DFT results

At the PBEsol level, MnFeNi6 (No. 123) shows a density of states N(E) averaged over approximately EF ± 0.4 eV of 0.926 states/eV per atom, a degree of spin polarisation around EF of -16.18 % and a max. atomic spin moment ms of 3.182 μ_B.

At the PBEsol level, Ir5Rh2Co7 (No. 156) shows a density of states N(E) averaged over approximately EF ± 0.4 eV of 1.207 states/eV per atom, a degree of spin polarisation around EF of -8.13 % and a max. atomic spin moment ms of 1.770 μ_B.

According to HSE06, Ir2Pt2Cu3 (No. 2) has a density of states N(E) averaged over approximately EF ± 0.4 eV of 0.602 states/eV per atom.

According to PBEsol, Sc3IrRhGa (No. 139) (lattice parameters set to Sc3IrRhSn values) has a density of states N(E) averaged over approximately EF ± 0.4 eV of 0.520 states/eV per atom.

At the PBEsol level, a neutral Ag_Sn center in Ag2SnSb (No. 11) (32 atoms/cell) shows a density of states N(E) averaged over approximately EF ± 0.4 eV of 0.376 states/eV per atom.

According to BEEF-vdW, a neutral O interstitial in SrIn5 (P6/mmm) (36-atom cell) (remark: doubtful) has a density of states N(E) averaged over approximately EF ± 0.4 eV of 0.497 states/eV per atom.

At the r²SCAN+SOC level, a P_C center (site 3 of 3) in TaNb5C6 (No. 164) (sublattice concentration 1/24) shows a density of states N(E) averaged over approximately EF ± 0.4 eV of 0.320 states/eV per atom.

According to HSE06, a neutral V_Ag center in SrAgAl6 (No. 123) (32 atoms/cell) has a density of states N(E) averaged over approximately EF ± 0.4 eV of 0.253 states/eV per atom.

According to r2SCAN, a neutral Cu_Si center in Cu2SiSe4 (No. 121) (35 atoms/cell) has a density of states N(E) averaged over approximately EF ± 0.4 eV of 0.707 states/eV per atom.

At the MS-B86bl level, a Pb_Co center in fcc Co (sublattice concentration 1/27) shows a density of states N(E) averaged over approximately EF ± 0.4 eV of 0.738 states/eV per atom, a degree of spin polarisation around EF of -59.05 % and a max. atomic spin moment ms of 1.822 μ_B.

At the optB88-vdW level, CaPd2SiP (I4mm) shows a density of states N(E) averaged over approximately EF ± 0.4 eV of 0.438 states/eV per atom.

At the HSE06 level, YAl3 (R-3m) shows a density of states N(E) averaged over approximately EF ± 0.4 eV of 0.267 states/eV per atom.

According to SCAN+rVV10, Ca5SbP2 (Fmmm) has a density of states N(E) averaged over approximately EF ± 0.4 eV of 0.271 states/eV per atom.

At the HSE06 level, Sc5SbBi4 (No. 71) shows a density of states N(E) averaged over approximately EF ± 0.4 eV of 0.133 states/eV per atom.

According to r2SCAN, a Ge_Ga center (site 2 of 6) in Ga6PSb5 (No. 6) (sublattice concentration 1/12) has a density of states N(E) averaged over approximately EF ± 0.4 eV of 0.075 states/eV per atom.

At the r2SCAN level, Y5Al3C4 (No. 127) shows a density of states N(E) averaged over approximately EF ± 0.4 eV of 0.271 states/eV per atom.

According to HSE06, a Cr_Pd center in PdSnF6 (No. 163) (sublattice concentration 1/6) has a density of states N(E) averaged over approximately EF ± 0.4 eV of 0.131 states/eV per atom, a degree of spin polarisation around EF of -100 % and a max. atomic spin moment ms of 2.630 μ_B.

At the r2SCAN level, MoCoIr2 (No. 123) shows a density of states N(E) averaged over approximately EF ± 0.4 eV of 0.928 states/eV per atom.

According to WC, WMoPtAl9 (No. 149) has a density of states N(E) averaged over approximately EF ± 0.4 eV of 0.378 states/eV per atom.

At the SCAN+rVV10 level, a Cd_Pb center (8-fold site) in Th5Pb4 (No. 193) (sublattice concentration 1/16) shows a density of states N(E) averaged over approximately EF ± 0.4 eV of 0.799 states/eV per atom.

At the r²SCAN+rVV10 level, VSn2PtS8 (No. 10) (-3.6% uniaxial strain parallel to [100]) shows a density of states N(E) averaged over approximately EF ± 0.4 eV of 0.269 states/eV per atom, a degree of spin polarisation around EF of 56.30 %, a max. atomic spin moment ms of 1.258 μ_B, an E_strained − E_unstrained of 10.56 meV atom⁻¹ and a uniaxial stress (tension positive) of -4.500 GPa.

According to PBEsol, a neutral C vacancy in MgCoNi2C (P4/mmm) (30-atom cell) has a density of states N(E) averaged over approximately EF ± 0.4 eV of 0.590 states/eV per atom.

According to MS1, a neutral Te vacancy in HfTiSe2Te2 (P-3m1) (54-atom cell) has a density of states N(E) averaged over approximately EF ± 0.4 eV of 0.478 states/eV per atom.

At the HSE06 level, an O_N center (site 1 of 3) in TaNb6C2N5 (No. 187) (O doping level: 6.67%) shows a density of states N(E) averaged over approximately EF ± 0.4 eV of 0.258 states/eV per atom.